Computed values

tetragonal Ge1 S4 Si1 (P-42c, tetragonal)
functional: r2SCAN+D4
magnetic moment: 0.00 μB per formula unit

Ca2HfVO6 (P21/c)
functional: r2SCAN+U
magnetic moment: 1.0 μB per formula unit

monoclinic La4 Te7 Y1 (C2/m, monoclinic)
functional: r2SCAN+rVV10
magnetic moment: 0.00 μB per formula unit

PdFe15 (Pm-3m)
functional: r2SCAN meta-GGA
magnetic moment: 40.99 μB per formula unit

KGd2YO4I2 (P4/mmm)
functional: r2SCAN+rVV10
remark: the magnetic order is undecided
magnetic moment: 0.00 μB per formula unit

orthorhombic Np1 O2 Se2 Th1 (Imma, orthorhombic)
functional: TASK
remark: another spin order may be lower
magnetic moment: 3.00 μB per formula unit

PtNi3 (P2/m)
functional: optB88-vdW
magnetic moment: 2.07 μB per formula unit

rhombohedral Ca2 I6 Mn1 (R-3, rhombohedral)
functional: r2SCAN+rVV10
remark: other calculations of this phase find no net moment
magnetic moment: 5.00 μB per formula unit

triclinic Bi4 Fe5 La1 O15 (P1, triclinic)
functional: r2SCAN+U
magnetic moment: 0.00 μB per formula unit

rhombohedral O1 Sc2 (R-3m, rhombohedral)
functional: r2SCAN meta-GGA
magnetic moment: 0.00 μB per formula unit

Ti5Ge4 (Pnma)
functional: r2SCAN meta-GGA
magnetic moment: 0.00 μB per formula unit

monoclinic F6 Fe1 Mo1 (P2/m, monoclinic)
functional: r2SCAN+U
remark: the magnetic order is undecided
magnetic moment: 1.33 μB per formula unit

rock-salt YAs (Fm-3m)
functional: r2SCAN+rVV10
magnetic moment: 0.00 μB per formula unit

Ni9Al6Si10 (R-3m)
functional: r2SCAN meta-GGA
magnetic moment: 0.00 μB per formula unit

tetragonal Al2 Co1 Zn1 (P42nm, tetragonal)
functional: r2SCAN meta-GGA
magnetic moment: 0.00 μB per formula unit

tetragonal Cu1 Ga3 P2 Se2 (P-4m2, tetragonal)
functional: r2SCAN meta-GGA
magnetic moment: 0.00 μB per formula unit